1. monoclinic scandium oxyfluoride: PBEsol unit cell volume 136.3 Å³, number of atoms in the cell 12
2. Pb₃SeTe₂ (P3̄m1): PBEsol volume of the conventional unit cell 190.0 Å³, number of formula units Z 1